According to hybrid DFT (HSE06), C₁₂H₂₀N₂O₂ (C2/c, No. 15) has a magnitude of the largest O magnetic moment within atomic spheres of 0.28 μB and a magnitude of the largest N magnetic moment within atomic spheres of 0.23 μB.
According to hybrid DFT (HSE06), Ce₄O₁₀U (I4/m, No. 87) has a magnitude of the largest U magnetic moment within atomic spheres of 0.89 μB and a magnitude of the largest Ce magnetic moment within atomic spheres of 0.49 μB.
According to hybrid DFT (HSE06), K3ZrIr2O9 (P63/mmc) has a magnitude of the largest Ir magnetic moment within atomic spheres of 0.93 μB and a magnitude of the largest O magnetic moment within atomic spheres of 0.21 μB.
According to hybrid DFT (HSE06), Cl₆CrTlV (P3̄1c, No. 163) has a magnitude of the largest Cr magnetic moment within atomic spheres of 2.81 μB and a magnitude of the largest V magnetic moment within atomic spheres of 2.48 μB.
At the hybrid DFT (HSE06) level, BaCrO₅Sr₂ (I4/mcm, No. 140) shows a magnitude of the largest Cr magnetic moment within atomic spheres of 1.50 μB.
According to hybrid DFT (HSE06), GdFe₃(BO₃)₄ (gadolinium iron borate) (P3₁21, No. 152) has a magnitude of the largest Gd magnetic moment within atomic spheres of 6.90 μB and a magnitude of the largest Fe magnetic moment within atomic spheres of 4.07 μB.
According to hybrid DFT (HSE06), perovskite O₃RhSr (Pnma, No. 62) has a magnitude of the largest Rh magnetic moment within atomic spheres of 0.53 μB and a magnitude of the largest O magnetic moment within atomic spheres of 0.12 μB.
At the hybrid DFT (HSE06) level, CrLi₄O₆Ta (C2, No. 5) shows a magnitude of the largest Cr magnetic moment within atomic spheres of 2.44 μB.
According to hybrid DFT (HSE06), CoF₆Pu (R3̄, No. 148) has a magnitude of the largest Pu magnetic moment within atomic spheres of 3.55 μB and a magnitude of the largest Co magnetic moment within atomic spheres of 2.67 μB.
At the hybrid DFT (HSE06) level, Ag₂Co₃O₁₄P₄ (P1̄, No. 2) shows a magnitude of the largest Co magnetic moment within atomic spheres of 2.66 μB.
At the hybrid DFT (HSE06) level, Cl₅CsMnZn (C2/c, No. 15) shows a magnitude of the largest Mn magnetic moment within atomic spheres of 4.43 μB.
According to hybrid DFT (HSE06), N₆PTh₃ (Cmc2₁, No. 36) has a magnitude of the largest N magnetic moment within atomic spheres of 0.21 μB.
At the hybrid DFT (HSE06) level, Mn₂O₆Ti (P3̄1m, No. 162) shows a magnitude of the largest Mn magnetic moment within atomic spheres of 2.57 μB.
According to hybrid DFT (HSE06), Rb2InVBr6 (I4/m) has a magnitude of the largest V magnetic moment within atomic spheres of 2.54 μB and a magnitude of the largest In magnetic moment within atomic spheres of 0.30 μB.
At the hybrid DFT (HSE06) level, TlCo2PaO6 (Cmcm) shows a magnitude of the largest Co magnetic moment within atomic spheres of 2.84 μB and a magnitude of the largest O magnetic moment within atomic spheres of 0.23 μB.
According to hybrid DFT (HSE06), KPtH2Cl8 (P-1) has a magnitude of the largest Cl magnetic moment within atomic spheres of 0.35 μB.
At the hybrid DFT (HSE06) level, CeCl₈Cu₂K (P1̄, No. 2) shows a magnitude of the largest Cu magnetic moment within atomic spheres of 0.37 μB.
At the hybrid DFT (HSE06) level, MnO₆SiZn₂ (P2₁, No. 4) shows a magnitude of the largest Mn magnetic moment within atomic spheres of 2.68 μB.
According to hybrid DFT (HSE06), BeLa₃S₇Ti (P6₃, No. 173) has a magnitude of the largest Ti magnetic moment within atomic spheres of 0.65 μB.
At the hybrid DFT (HSE06) level, Cs2RhCl2F4 (I4/mmm) shows a magnitude of the largest Rh magnetic moment within atomic spheres of 0.64 μB.